Calculated properties

Q: What does DFT-r2SCAN give for Ta₈CoSi₃ [#89]?
A: The computed energy gap is 0.00 eV.